DFT results

We ran r2SCAN+rVV10 on CsLi2Cl3 (space group Cmc21) and found that its unit-cell volume is 604.8 Å³ and its number of formula units Z is 4.
When alpha-quartz SiO2 (space group P3_221) is calculated with r2SCAN meta-GGA, the unit cell volume (9 atoms) is 113.9 Å³.